Computed values

HSE run on amorphous Ga2O3, Li on Ga's site, mean over sites (remark: this method missed its lab check; a learned potential made the glass; only 1 of 6 sites gave a value) finished: ε_vert(-2→-1) − E_VBM = 0.38 eV, -2 → -1 charge transition level below the conduction band bottom, atoms fixed in the relaxed structure of charge state -2 = 3.34 eV
HSE run on a-O-Zr-Al (18.2 at.% Zr and 18.2 at.% Al, balance O), sulfur-for-oxygen substitution (S_{O}), mean of the individual site values (remark: this method missed its lab check; a learned potential made the glass) finished: ε_vert(+1→+2) − E_VBM = 0.10 eV, +1 → +2 charge transition level below the conduction band bottom, atoms fixed in the relaxed structure of charge state +1 = 5.17 eV, ε_vert(+1→0) − E_VBM = 3.27 eV, +1 → 0 charge transition level below the conduction band bottom, atoms fixed in the relaxed structure of charge state +1 = 2.00 eV, ε_vert(0→+1) − E_VBM = 0.22 eV, 0 → +1 charge transition level below the conduction band bottom, atoms fixed in the relaxed structure of charge state 0 = 5.05 eV
HSE run on a-O-La-Hf (18.2 at.% La and 18.2 at.% Hf, balance O), hydrogen interstitial (Hᵢ), mean of the individual site values (remark: this method missed its lab check; a learned potential made the glass) finished: ε_vert(-1→0) − E_VBM = 0.16 eV, -1 → 0 charge transition level below the conduction band bottom, atoms fixed in the relaxed structure of charge state -1 = 5.17 eV